First-principles data

Formula	Symmetry	Theory	Result
InGa4P5	R3m	HSE06	volume of the unit cell (hexagonal axes) 642.8 Å³; number of formula units Z 3
K1 Nb6 Se8	P-3, no. 147	r²SCAN+rVV10	volume of the unit cell (Z = 1) 308.9 Å³
Cd3 Mg2 Se5	R-3m, no. 166	PET-OMAD-S (machine-learned potential)	volume of the unit cell (hexagonal axes) 646.8 Å³; number of formula units Z 3; volume per atom 21.56 Å³
K3NaAg2SbBi	Imm2	HSE06	volume of the unit cell (32 atoms) 1080 Å³